* ordered MnP0.5As0.5 (#26): GGA-PBEsol volume of the conventional unit cell 101.3 Å³, number of atoms in the cell 8, volume per atom 12.66 Å³
* SbAs3O2S4 (#8): r2SCAN+D3(BJ) volume of the unit cell (20 atoms) 398.6 Å³
* ordered Bi2Te2Se0.5S0.5 (#10): LDA unit-cell volume (10 atoms) 307.0 Å³
* RhTaMoO7 (P21/c): r2SCAN+rVV10 unit-cell volume 447.2 Å³, number of atoms in the cell 40
* Ba2Bi3 (#71): r2SCAN+rVV10 conventional cell volume 385.0 Å³, number of atoms in the cell 10
* BaCaSn (#62): r²SCAN unit cell volume (Z = 4) 457.8 Å³
* SrPd5 (#191): HSE06 cell volume (6 atoms) 112.5 Å³
* Ta2WAl (#123): OFR2 unit cell volume 66.35 Å³, number of atoms in the cell 4, volume per atom 16.59 Å³
* Ni3Mo4O15 (Cc): r2SCAN+U+rVV10 unit cell volume 939.0 Å³, number of atoms in the cell 88
* Mg3WP4 (#29): r2SCAN+rVV10 volume of the unit cell 556.2 Å³, number of formula units Z 4, volume per atom 17.38 Å³
* CdMnTe2 (#122): SevenNet-l3i5 (machine-learned potential) (remark: not the ground state) cell volume (16 atoms) 547.4 Å³, volume per atom 34.21 Å³
* Si3C2Ge (#156): PET-MAD-S 1.6 (machine-learned potential) conventional cell volume 78.75 Å³, number of formula units Z 1
* BeO (#87): r²SCAN unit-cell volume (16 atoms) 127.8 Å³
* TaNbW2Mo2 (#38): SevenNet-0 (machine-learned potential) unit cell volume 200.9 Å³, number of formula units Z 2, volume per atom 16.74 Å³
* ordered Rb0.5Li0.5Au (#123): GGA-PBEsol unit-cell volume (4 atoms) 86.92 Å³
* MoGaO4 (Cmmm): HSE06 unit-cell volume 124.0 Å³, number of formula units Z 2
* ordered K0.8Li0.2I (#166): r²SCAN volume of the unit cell (hexagonal axes) 1227 Å³, number of atoms in the cell 30
* Ti3Ta2Ag2C3 (#160): r²SCAN unit-cell volume (hexagonal axes) 409.8 Å³, number of formula units Z 3
* SnPtSSe3 (#6): MACE-MPA-0+D3(BJ) (machine-learned potential) volume of the conventional unit cell (6 atoms) 134.5 Å³, volume per atom 22.42 Å³
* LaTiO2N (I212121): HSE06+D3 volume of the unit cell (20 atoms) 236.2 Å³, volume per atom 11.81 Å³
* Sn6N6TeS2 (#162): AM05 unit cell volume (Z = 1) 244.7 Å³
* Cu2TiO3 (#12): HSE06 volume of the unit cell (Z = 4) 298.8 Å³
* TaVPt6 (#25): r²SCAN unit-cell volume (8 atoms) 121.4 Å³
* LaAgSbF (#129): PET-MAD-S 1.6 (machine-learned potential) unit cell volume (Z = 2) 171.8 Å³
* CaC2 (#139): PET-OMAD-S (machine-learned potential) cell volume (Z = 2) 92.49 Å³, volume per atom 15.42 Å³
* orthorhombic GeSe: rev-vdW-DF2 volume of the conventional unit cell (8 atoms) 187.9 Å³, volume per atom 23.49 Å³
* YNb4C5 (R-3m): r²SCAN conventional cell volume (hexagonal axes, Z = 3) 360.0 Å³
* Ga2Al2Sb3As (#42): GGA-PBE cell volume 908.2 Å³, number of formula units Z 4
* In2GaPAs2 (Imm2): GGA-PBE unit cell volume 317.4 Å³, number of formula units Z 2, volume per atom 26.45 Å³
* Ta4N3 (#139): HISS cell volume V (Z = 2) 162.0 Å³
* Na2Pb4V2O9 (C2): r2SCAN+U conventional cell volume 600.8 Å³, number of formula units Z 2
* Pb3CdS4 (#166): GGA-PBEsol cell volume (hexagonal axes) 577.6 Å³, number of formula units Z 3, volume per atom 24.07 Å³